Formula	Symmetry	System	Theory	Remark	Result
Al8P5As3	Amm2	Amm2 order with 38% unlike pairs	DFT-PBEsol	-	formation energy from the elements -0.5 eV atom⁻¹
InLa3O6	Cmc21	Pr_{La}, Wyckoff 4a (0, 0.1, 0), at the chemical potential limit that most favors the defect	r²SCAN with HSE06 band edges	further charges may be stable	E_form at the VBM (q = 0) -0.03 eV
Ru2P	Pnma	(210) face, terminated by RuP over Ru	DFT-r2SCAN	-	E_surf 1.9 J/m2
ordered La2Ti0.5Zr0.5O5	Amm2	-	DFT-r2SCAN	-	ρ 5.186 g/cm3; avg. NN distance r_NN 2.120 angstrom; a 10.98 angstrom; length of lattice vector b 4.180 angstrom; unit-cell parameter c 11.93 angstrom; average of the 6 shortest interatomic distances from the Ti site 2.045 angstrom
ZnCaLi2Rb2Se4	C222	strained +2.25% in shear between [010] and [001]	DFT-HSE06	-	calculated band gap 3.0 eV
Zn2RhHf	Pmmn	-	DFT-r2SCAN	-	per-atom electron population of the occupied Hf(5d) states 3.5; occupied Hf 5d band center relative to the Fermi level -2.65 eV; per-atom electron population of the occupied Rh(4d) states 8.5; occupied Rh 4d band center relative to the Fermi level -2.78 eV; per-atom electron population of the occupied Zn(3d) states 9.9; occupied Zn 3d band center relative to the Fermi level -7.57 eV
CuIrHfSc	F-43m	-	DFT-r2SCAN	-	density of states within about 0.4 eV of the Fermi energy 0.595 states/eV per atom
HfCu2Ba2S5	C2/m	-	r²SCAN shifted to the HSE06 gap	-	refractive index n (λ → ∞) 2.62; electronic dielectric constant 6.88; refractive index at 589 nm 2.77; optical anisotropy Δn in the long-wavelength limit 0.203; optical birefringence at 589 nm 0.273; direct absorption onset at α = 1 μm⁻¹ 1.37 eV